Computed values

r2SCAN+rVV10 gives cubic K6NbAs3O (P2_13) an electron density of states mass of 1.0 m_e, an effective density of conduction states at 300 K of 2.7e+19 per cm³, a distance to the next conduction band of 0.21 eV, a hole mass of 12 m_e, a hole density of states mass of 14 m_e and an effective density of valence states at 300 K of 1.3e+21 per cm³.

r2SCAN+rVV10 gives RbDy2CuSe4 (Cmcm) a rms displacement at 298 K (Cu, a) of 0.123 Å, a rms displacement at 298 K (Cu, b) of 0.119 Å, a rms displacement at 298 K (Cu, c) of 0.113 Å, a rms displacement at 298 K (Se, a) of 0.089 Å, a rms displacement at 298 K (Se, b) of 0.098 Å and a rms displacement at 298 K (Se, c) of 0.101 Å.

r²SCAN predicts that cubic PdAl2 (Fm-3m) has a states at the Fermi level per eV per atom of its element (Pd 4d) of 0.15 and a states at the Fermi level per eV per atom of its element (Al 3p) of 0.39.

r²SCAN predicts that cubic Ta3Al3C (Fd-3m) has a wavelength (dip in reflectance) of 400 nm and a reflectance (dip in reflectance) of 44 %.